First-principles data

| Crystal | Space group | Functional | vib. entropy (50 K) [J/(mol K)] | vib. entropy (100 K) [J/(mol K)] | vib. entropy (200 K) [J/(mol K)] | vib. entropy (298 K) [J/(mol K)] | vib. entropy (600 K) [J/(mol K)] | vib. entropy (1000 K) [J/(mol K)] |
|---|---|---|---|---|---|---|---|---|
| MgHg3Se4 | I-42m | r2SCAN+rVV10 | 96.8 | 181.6 | 297.6 | 372.8 | 509.6 | 610.4 |